First-principles data

Q: What does PBEsol+DMFT give for the (100) surface of LaNiGeN in P4/nmm (5.7 Å film)?
A: The Sommerfeld coefficient is 3.740 mJ/(mol K²).

Q: What does r2SCAN+U give for ZnCoPdO4 in Imma?
A: The vibrational entropy at 50 K is 6.3 J/(mol K), the vibrational entropy at 100 K is 28.0 J/(mol K), the vibrational entropy at 200 K is 81.2 J/(mol K), the vibrational entropy at 298 K is 128.8 J/(mol K), the vibrational entropy at 600 K is 233.8 J/(mol K) and the vibrational entropy at 1000 K is 319.2 J/(mol K).

As measured, Mg2Ge (antifluorite, Fm-3m) has a density of 3.08 g/cm³.
Q: What does r2SCAN give for anticotunnite magnesium germanide (Mg2Ge)?
A: The energy above the convex hull is 93 meV per atom, the cohesion energy is 2.69 eV/atom, the DOS at EF is 0.11 per eV per atom, the bare Sommerfeld coefficient is 0.81 mJ/(mol K²) and the density is 3.37 g/cc.

Q: What does r2SCAN give for LaCuMnSe3 in P2_1/m?
A: The constant-volume heat capacity at 50 K is 63.0 J/(mol K), the constant-volume heat capacity at 100 K is 114.0 J/(mol K), the constant-volume heat capacity at 200 K is 139.2 J/(mol K), the constant-volume heat capacity at 298 K is 144.6 J/(mol K), the constant-volume heat capacity at 600 K is 148.2 J/(mol K) and the constant-volume heat capacity at 1000 K is 149.4 J/(mol K).

Task: estimate the r2SCAN+rVV10 result for Rb2AuBi in Cmcm.
Answer: constant-volume heat capacity at 50 K 73.6 J/(mol K), constant-volume heat capacity at 100 K 91.2 J/(mol K), constant-volume heat capacity at 200 K 97.6 J/(mol K), constant-volume heat capacity at 298 K 98.8 J/(mol K), constant-volume heat capacity at 600 K 99.6 J/(mol K) and constant-volume heat capacity at 1000 K 99.6 J/(mol K)

Q: What does r2SCAN give for Zr3NbSn2C2 in P3m1?
A: The energy above the convex hull is 13 meV per atom, the cohesion energy is 6.43 eV/atom, the DOS at EF is 0.47 per eV per atom, the bare Sommerfeld coefficient is 8.96 mJ/(mol K²), the density is 7.48 g/cc and the formation energy per atom including spin-orbit coupling is -0.771 eV/atom.

Task: estimate the r2SCAN, harmonic result for PbLu2S4 in Pnma (element: Pb).
Answer: ratio of upper to lower edge energy of the lowest-energy phonon gap with the r2SCAN meta-GGA (taken as 1 if gapless) 1.02, E_ZPE (r2SCAN) 30.7 meV per atom, S_vib(298 K, r2SCAN) 256.2 J/(mol K), Pb phonon band center from r2SCAN 50 cm-1, mean force constant of Pb (r2SCAN) 41 N/m and one-dimensional root-mean-square displacement of lead at 0 K from r2SCAN 0.045 Å

Task: estimate the PBEsol+DMFT result for Y2Co6Al3B in P-6m2.
Answer: Sommerfeld coefficient 38.58 mJ/(mol K²)

Task: estimate the r2SCAN+rVV10 result for Sr4YTe5 in I4/m.
Answer: energy above the convex hull 40 meV per atom, cohesion energy 4.37 eV/atom, DOS at EF 0.30 per eV per atom, bare Sommerfeld coefficient 7.0 mJ/(mol K²), density 5.13 g/cc and formation energy per atom including spin-orbit coupling -1.899 eV/atom

Q: What does r2SCAN give for VCrMnIr in F-43m?
A: The energy above the convex hull is 59 meV per atom, the cohesion energy is 4.96 eV/atom, the DOS at EF is 0.60 per eV per atom, the bare Sommerfeld coefficient is 5.68 mJ/(mol K²), the density is 10.67 g/cc and the formation energy per atom including spin-orbit coupling is -0.333 eV/atom.

Task: estimate the PBEsol+DMFT result for Pt2RhCo4Ni in P4/mmm.
Answer: Sommerfeld coefficient 115.20 mJ/(mol K²)

Q: What does r2SCAN, harmonic, at constant volume give for BiPd3O6 in Cmmm?
A: The isochoric heat capacity at 298 K from r2SCAN harmonic lattice dynamics is 198 J/(mol K).